Simulation summary

At the r2SCAN level, As3PS2Y6 (space group No. 12) shows a bare plasma frequency ωpl of 4.25 eV, a r.m.s. Fermi speed of 8.09 ×10⁵ m/s, a ρλ of 22.6 ×10⁻¹⁶ Ω m², a minimum plasma energy ħω_p of 4.23 eV, an ωp,max of 4.28 eV and a resistivity–mean free path product along the best axis of 21.6 ×10⁻¹⁶ Ω m². At the r2SCAN level, Ag6GaAl (space group R-3) shows a bare plasma frequency ωpl of 6.04 eV, a r.m.s. Fermi speed of 9.83 ×10⁵ m/s, a ρλ of 13.9 ×10⁻¹⁶ Ω m², a minimum plasma energy ħω_p of 5.84 eV, an ωp,max of 6.14 eV and a resistivity–mean free path product along the best axis of 13.5 ×10⁻¹⁶ Ω m². At the r2SCAN level, Mg2Ni15Y2 (space group No. 166) shows a bare plasma frequency ωpl of 3.28 eV, a r.m.s. Fermi speed of 2.60 ×10⁵ m/s, a ρλ of 14.7 ×10⁻¹⁶ Ω m², a minimum plasma energy ħω_p of 3.13 eV, an ωp,max of 3.35 eV and a resistivity–mean free path product along the best axis of 14.6 ×10⁻¹⁶ Ω m². According to r2SCAN, PSb2Ti6 (space group No. 189) has a bare plasma frequency ωpl of 1.99 eV, a r.m.s. Fermi speed of 1.75 ×10⁵ m/s, a ρλ of 23.5 ×10⁻¹⁶ Ω m², a minimum plasma energy ħω_p of 1.80 eV, an ωp,max of 2.33 eV and a resistivity–mean free path product along the best axis of 16.6 ×10⁻¹⁶ Ω m². At the r2SCAN level, Ga2MgNi3 (space group No. 191) shows a bare plasma frequency ωpl of 5.26 eV, a r.m.s. Fermi speed of 7.03 ×10⁵ m/s, a ρλ of 13.6 ×10⁻¹⁶ Ω m², a minimum plasma energy ħω_p of 3.17 eV, an ωp,max of 7.94 eV and a resistivity–mean free path product along the best axis of 6.46 ×10⁻¹⁶ Ω m². At the r2SCAN level, Lu3NiRh2 (space group No. 123) shows a bare plasma frequency ωpl of 4.88 eV, a r.m.s. Fermi speed of 5.99 ×10⁵ m/s, a ρλ of 13.3 ×10⁻¹⁶ Ω m², a minimum plasma energy ħω_p of 4.23 eV, an ωp,max of 5.97 eV and a resistivity–mean free path product along the best axis of 9.76 ×10⁻¹⁶ Ω m². At the r2SCAN level, Au6SnSr2Zn (space group No. 12) shows a bare plasma frequency ωpl of 3.98 eV, a r.m.s. Fermi speed of 6.96 ×10⁵ m/s, a ρλ of 23.2 ×10⁻¹⁶ Ω m², a minimum plasma energy ħω_p of 2.94 eV, an ωp,max of 4.89 eV and a resistivity–mean free path product along the best axis of 16.6 ×10⁻¹⁶ Ω m². According to r²SCAN+rVV10, La6Sb2TeSe3 (space group C2/m) has a bare plasma frequency ωpl of 3.02 eV, a r.m.s. Fermi speed of 4.92 ×10⁵ m/s, a ρλ of 27.8 ×10⁻¹⁶ Ω m², a minimum plasma energy ħω_p of 2.88 eV, an ωp,max of 3.10 eV and a resistivity–mean free path product along the best axis of 26.5 ×10⁻¹⁶ Ω m². According to r2SCAN, Ni5Sn3Sr (space group No. 63) has a bare plasma frequency ωpl of 2.82 eV, a r.m.s. Fermi speed of 3.10 ×10⁵ m/s, a ρλ of 21.2 ×10⁻¹⁶ Ω m², a minimum plasma energy ħω_p of 2.32 eV, an ωp,max of 3.53 eV and a resistivity–mean free path product along the best axis of 14.3 ×10⁻¹⁶ Ω m². At the r2SCAN level, Au4Ga2Sn (space group No. 166) shows a bare plasma frequency ωpl of 7.29 eV, a r.m.s. Fermi speed of 10.8 ×10⁵ m/s, a ρλ of 10.3 ×10⁻¹⁶ Ω m², a minimum plasma energy ħω_p of 7.03 eV, an ωp,max of 7.41 eV and a resistivity–mean free path product along the best axis of 10.0 ×10⁻¹⁶ Ω m². At the r2SCAN level, AuGaV (space group No. 129) shows a bare plasma frequency ωpl of 3.75 eV, a r.m.s. Fermi speed of 3.63 ×10⁵ m/s, a ρλ of 16.4 ×10⁻¹⁶ Ω m², a minimum plasma energy ħω_p of 1.38 eV, an ωp,max of 4.49 eV and a resistivity–mean free path product along the best axis of 11.7 ×10⁻¹⁶ Ω m². At the r2SCAN level, Au4Ba7O (space group No. 12) shows a bare plasma frequency ωpl of 2.27 eV, a r.m.s. Fermi speed of 3.18 ×10⁵ m/s, a ρλ of 32.4 ×10⁻¹⁶ Ω m², a minimum plasma energy ħω_p of 1.86 eV, an ωp,max of 2.61 eV and a resistivity–mean free path product along the best axis of 24.8 ×10⁻¹⁶ Ω m². At the r2SCAN level, HfNTaZr2 (space group No. 123) shows a bare plasma frequency ωpl of 4.59 eV, a r.m.s. Fermi speed of 5.09 ×10⁵ m/s, a ρλ of 12.0 ×10⁻¹⁶ Ω m², a minimum plasma energy ħω_p of 4.57 eV, an ωp,max of 4.62 eV and a resistivity–mean free path product along the best axis of 11.8 ×10⁻¹⁶ Ω m². According to r2SCAN, CLa6N2O3 (space group No. 12) has a bare plasma frequency ωpl of 4.09 eV, a r.m.s. Fermi speed of 6.96 ×10⁵ m/s, a ρλ of 20.9 ×10⁻¹⁶ Ω m², a minimum plasma energy ħω_p of 4.06 eV, an ωp,max of 4.13 eV and a resistivity–mean free path product along the best axis of 20.5 ×10⁻¹⁶ Ω m². According to r²SCAN+rVV10, Bi3In3La2 (space group No. 47) has a bare plasma frequency ωpl of 5.17 eV, a r.m.s. Fermi speed of 8.19 ×10⁵ m/s, a ρλ of 16.1 ×10⁻¹⁶ Ω m², a minimum plasma energy ħω_p of 3.69 eV, an ωp,max of 6.13 eV and a resistivity–mean free path product along the best axis of 12.0 ×10⁻¹⁶ Ω m². According to r²SCAN+rVV10, AuInSb2 (space group No. 10) has a bare plasma frequency ωpl of 5.99 eV, a r.m.s. Fermi speed of 8.89 ×10⁵ m/s, a ρλ of 13.2 ×10⁻¹⁶ Ω m², a minimum plasma energy ħω_p of 4.52 eV, an ωp,max of 6.84 eV and a resistivity–mean free path product along the best axis of 10.8 ×10⁻¹⁶ Ω m². At the r²SCAN+rVV10 level, La3SnS2 (space group Immm) shows a bare plasma frequency ωpl of 3.15 eV, a r.m.s. Fermi speed of 5.33 ×10⁵ m/s, a ρλ of 27.4 ×10⁻¹⁶ Ω m², a minimum plasma energy ħω_p of 2.79 eV, an ωp,max of 3.42 eV and a resistivity–mean free path product along the best axis of 25.2 ×10⁻¹⁶ Ω m². At the r²SCAN+rVV10 level, CaS16Ti8 (space group No. 164) shows a bare plasma frequency ωpl of 2.07 eV, a r.m.s. Fermi speed of 2.72 ×10⁵ m/s, a ρλ of 32.8 ×10⁻¹⁶ Ω m², a minimum plasma energy ħω_p of 0.16 eV, an ωp,max of 2.53 eV and a resistivity–mean free path product along the best axis of 21.9 ×10⁻¹⁶ Ω m². According to r2SCAN, Cu2FeZn8 (space group No. 12) has a bare plasma frequency ωpl of 4.70 eV, a r.m.s. Fermi speed of 6.73 ×10⁵ m/s, a ρλ of 15.8 ×10⁻¹⁶ Ω m², a minimum plasma energy ħω_p of 3.62 eV, an ωp,max of 5.28 eV and a resistivity–mean free path product along the best axis of 13.3 ×10⁻¹⁶ Ω m². According to r2SCAN, Cu2Ni3Zn2 (space group No. 12) has a bare plasma frequency ωpl of 5.39 eV, a r.m.s. Fermi speed of 4.57 ×10⁵ m/s, a ρλ of 8.15 ×10⁻¹⁶ Ω m², a minimum plasma energy ħω_p of 5.27 eV, an ωp,max of 5.50 eV and a resistivity–mean free path product along the best axis of 7.05 ×10⁻¹⁶ Ω m². According to r2SCAN, Sr2Ag4Ga3Ge (space group P-4m2) has a bare plasma frequency ωpl of 4.83 eV, a r.m.s. Fermi speed of 6.99 ×10⁵ m/s, a ρλ of 15.5 ×10⁻¹⁶ Ω m², a minimum plasma energy ħω_p of 2.53 eV, an ωp,max of 5.64 eV and a resistivity–mean free path product along the best axis of 11.4 ×10⁻¹⁶ Ω m². According to r2SCAN, Ca3Ga2Ge2 (space group No. 71) has a bare plasma frequency ωpl of 2.73 eV, a r.m.s. Fermi speed of 5.42 ×10⁵ m/s, a ρλ of 36.9 ×10⁻¹⁶ Ω m², a minimum plasma energy ħω_p of 1.25 eV, an ωp,max of 3.28 eV and a resistivity–mean free path product along the best axis of 22.8 ×10⁻¹⁶ Ω m². At the r2SCAN level, Ba3MgSn3 (space group C2/m) shows a bare plasma frequency ωpl of 0.79 eV, a r.m.s. Fermi speed of 2.56 ×10⁵ m/s, a ρλ of 213 ×10⁻¹⁶ Ω m², a minimum plasma energy ħω_p of 0.54 eV, an ωp,max of 1.00 eV and a resistivity–mean free path product along the best axis of 142 ×10⁻¹⁶ Ω m². At the r2SCAN level, Al3Ba2Pd2 (space group No. 12) shows a bare plasma frequency ωpl of 3.60 eV, a r.m.s. Fermi speed of 4.61 ×10⁵ m/s, a ρλ of 19.4 ×10⁻¹⁶ Ω m², a minimum plasma energy ħω_p of 2.61 eV, an ωp,max of 4.62 eV and a resistivity–mean free path product along the best axis of 13.4 ×10⁻¹⁶ Ω m².